First-principles data

Crystal & Symmetry & Functional & Remark & Result \\
\hline
MoW3S4Se4 & #25 & GFN1-xTB (tight binding) & doubtful: it relaxed to a cell whose proportions differ from the given one's by over 8% & volume of the unit cell 215.7 Å³; number of formula units Z 1 \\
Zn3S2F2 & #8 & DFT-r2SCAN & - & volume of the unit cell (28 atoms) 602.3 Å³ \\
V3O4 & #74 & r2SCAN+U & - & volume of the unit cell (28 atoms) 303.2 Å³; volume per atom 10.83 Å³ \\
Al3Ni2Ta & #123 & SevenNet-l3i5 (machine-learned potential) & - & volume of the unit cell (6 atoms) 80.98 Å³ \\
Y3O4I & #63 & DFT-r2SCAN & - & volume of the unit cell 571.2 Å³; number of atoms in the cell 32 \\
Zn2Mg2SSe3 & #156 & PET-MAD-S 1.6 (machine-learned potential) & - & volume of the unit cell 189.2 Å³; number of formula units Z 1; volume per atom 23.65 Å³ \\
BaSrAu4 & Immm & DFT-r2SCAN & - & volume of the unit cell 323.5 Å³; number of atoms in the cell 12 \\
RhHgTeO6 & #15 & DFT-r2SCAN & - & volume of the unit cell 461.9 Å³; number of atoms in the cell 36; volume per atom 12.83 Å³ \\